DFT results

InGaAl₂N₄ (space group #111) / PBE / unit cell volume 97.80 Å³ / number of formula units Z 1 / volume per atom 12.22 Å³
CaAg₅Cd (space group #119) / PBEsol / unit cell volume 271.5 Å³ / number of atoms in the cell 14
Mg3LaZr2 (space group P4/mmm) / SevenNet-l3i5 (machine-learned potential) / unit cell volume 148.0 Å³ / number of atoms in the cell 6 / volume per atom 24.67 Å³
BaSrTi2O6 (space group P4mm) / PBEsol / unit cell volume 123.0 Å³ / number of atoms in the cell 10
SrSn₂SbAs (space group #12) / PBEsol / unit cell volume 587.4 Å³ / number of atoms in the cell 20
Tl₂RhNp₃O₁₂ (space group #1) / r²SCAN / unit cell volume 636.8 Å³ / number of formula units Z 2
CuAg₃ (space group #194) / r²SCAN / unit cell volume (8 atoms) 127.7 Å³
Dy4GaSbS9 (space group Aea2) / MS2 / unit cell volume (120 atoms) 2588 Å³
Ag₃ClF₅ (space group #12) / r²SCAN / unit cell volume 574.9 Å³ / number of formula units Z 4 / volume per atom 15.97 Å³
gamma-TiCu (space group #129) / SCAN / unit cell volume 55.60 Å³ / number of formula units Z 2 / volume per atom 13.90 Å³
ordered Cd₀.₄Hg₀.₂Zn₀.₄Se₀.₈S₀.₂ (space group #8) / Stillinger-Weber (force field) / unit cell volume 501.3 Å³ / number of atoms in the cell 20 / volume per atom 25.07 Å³
FeRh₂Sn (space group #139) / r²SCAN / unit cell volume (8 atoms) 119.5 Å³ / volume per atom 14.94 Å³
MgPdZn (space group Pnma) / r²SCAN / unit cell volume (Z = 4) 190.0 Å³
LuY₅Bi₆ (space group #12) / r²SCAN / unit cell volume 751.0 Å³ / number of formula units Z 2
Al₂PAs (space group #115) / PET-MAD-S 1.6+D3(BJ) (machine-learned potential) / unit cell volume 171.0 Å³ / number of formula units Z 2 / volume per atom 21.38 Å³
PdPt₃Cu₂Al₂ (space group #42) / PBEsol / unit cell volume (32 atoms) 433.8 Å³
zincblende Sn₀.₅Ge₀.₅ / PBEsol / unit cell volume 228.4 Å³ / number of atoms in the cell 8 / volume per atom 28.54 Å³
Ba2CrV2O9 (space group P21) / PBE+U / unit cell volume 435.4 Å³ / number of atoms in the cell 28
ScAlO₃ (space group #167) / rigid-ion Morse (force field) / unit cell volume (hexagonal axes) 295.2 Å³ / number of atoms in the cell 30
LaSb₂O₄Cl (space group #123) / HSE06 / unit cell volume 132.5 Å³ / number of formula units Z 1
MgGeN₂ (space group #160) / MACE-MPA-0 (machine-learned potential) / unit cell volume (hexagonal axes, 12 atoms) 150.2 Å³
CaIn2 (space group Imma) / r²SCAN / unit cell volume 327.8 Å³ / number of formula units Z 4 / volume per atom 27.32 Å³
MnCr₂S₄ (space group #12) / r²SCAN+rVV10 / unit cell volume (14 atoms) 240.0 Å³ / volume per atom 17.14 Å³
RePd₅Pb (space group #123) / r²SCAN / unit cell volume (7 atoms) 121.0 Å³
Y₅CuGa₄ (space group #123) / r²SCAN / unit cell volume (Z = 1) 223.5 Å³
NaNd₂Ir₃O₁₁ (space group #201) / r²SCAN / unit cell volume (Z = 4) 823.5 Å³
BaSrTe₂O₈ (space group #148) / MS-PBEl / unit cell volume (hexagonal axes) 656.5 Å³ / number of formula units Z 3
Ba₂TeCl₂ (space group #139) / r²SCAN+rVV10 / unit cell volume 341.5 Å³ / number of formula units Z 2
SrLaPd2As2 (space group C2/m) / BEEF-vdW / unit cell volume 285.4 Å³ / number of formula units Z 2
ThAs₂ (space group #62) / r²SCAN+rVV10 / unit cell volume (Z = 4) 288.0 Å³
La₃Ru₂Ga₃ (space group #12) / PET-OMat-S (machine-learned potential) / unit cell volume 379.4 Å³ / number of atoms in the cell 16
Ta₃V₃B₈ (space group #8) / PBEsol / unit cell volume (Z = 2) 261.6 Å³